orthorhombic SiO₂ (silica) (Aea2, orthorhombic) | PBE | unit-cell volume 468.4 Å³ | number of atoms in the cell 36
hexagonal AcN (actinium nitride) (P6₃mc, hexagonal) | rSCAN | cell volume V 99.58 Å³ | number of formula units Z 2
anti-ReO3 copper nitride | rev-vdW-DF2 | cell volume 56.68 Å³ | number of atoms in the cell 4 | volume per atom 14.17 Å³
monoclinic FeNaO₄Pt (P2/m, monoclinic) | r2SCAN+U | volume of the unit cell 87.71 Å³ | number of atoms in the cell 7
trigonal C₄MoNb₆Ta (P3m1, trigonal) | HSE06 | volume of the unit cell 163.9 Å³ | number of atoms in the cell 12 | volume per atom 13.66 Å³
trigonal As₂KNaZn₂ (P-3m1, trigonal) | r2SCAN+rVV10 | cell volume 140.0 Å³ | number of formula units Z 1 | volume per atom 23.34 Å³
orthorhombic CuPtS₂Sb (Cmc2₁, orthorhombic) | PBEsol | cell volume (20 atoms) 373.6 Å³ | volume per atom 18.68 Å³
triclinic Hf₄O₇S (P1, triclinic) | LDA | unit cell volume (12 atoms) 137.9 Å³
monoclinic Au₂Bi₂InSb (Cm, monoclinic) | r2SCAN (remark: doubtful: it relaxed to a cell whose proportions differ from the given one's by over 8%) | conventional cell volume 326.3 Å³ | number of formula units Z 2
monoclinic As₃CdMgSbSn₂ (Cm, monoclinic) | PBEsol | cell volume 466.5 Å³ | number of atoms in the cell 16 | volume per atom 29.16 Å³
orthorhombic Ge₅Pt₄ (Pmn2₁, orthorhombic) | r2SCAN | cell volume (36 atoms) 619.6 Å³
chalcopyrite silver indium sulfide (I-42d, tetragonal) | LDA | volume of the unit cell 368.4 Å³ | number of atoms in the cell 16 | volume per atom 23.02 Å³
tetragonal RhTa₅ (P4/mmm, tetragonal) | PBEsol | unit cell volume (6 atoms) 101.6 Å³ | volume per atom 16.93 Å³
monoclinic Br₄CuGa (C2, monoclinic) | r2SCAN | unit-cell volume (12 atoms) 357.9 Å³
monoclinic BiScSe₃ (P2₁/m, monoclinic) | r2SCAN | volume of the unit cell 283.5 Å³ | number of formula units Z 2
trigonal BaBi₂O₆ (P-31m, trigonal) | r2SCAN | unit cell volume 157.3 Å³ | number of atoms in the cell 9